First-principles data

CaO [P63/mmc]
functional: DFT (r2SCAN)
vibrational entropy (50 K): 1.0 J/(mol K)
vibrational entropy (100 K): 6.8 J/(mol K)
vibrational entropy (200 K): 24.4 J/(mol K)
vibrational entropy (298 K): 39.8 J/(mol K)
vibrational entropy (600 K): 71.4 J/(mol K)
vibrational entropy (1000 K): 96.2 J/(mol K)
observed: CaO (lime, Fm-3m): standard entropy = 38.1 J/(mol K) (298.15 K)

CrNi5 [P4/mmm]
functional: PBEsol+DMFT
electronic heat capacity coefficient γ: 60.66 mJ/(mol K²)

Cs2AuBr5 [I4mm]
functional: r²SCAN+rVV10, harmonic
ratio of the lowest phonon gap's upper edge to its lower (1 if there is no gap) by r2SCAN: 1.1
zero-point energy by r2SCAN: 16.5 meV per atom
vibrational entropy at 298 K by r2SCAN: 412.0 J/(mol K)

Heusler LuPd2In [Fm-3m]
functional: DFT (r2SCAN)
isochoric heat capacity (50 K): 52.4 J/(mol K)
isochoric heat capacity (100 K): 82.8 J/(mol K)
isochoric heat capacity (200 K): 95.2 J/(mol K)
isochoric heat capacity (298 K): 97.6 J/(mol K)
isochoric heat capacity (600 K): 99.2 J/(mol K)
isochoric heat capacity (1000 K): 99.6 J/(mol K)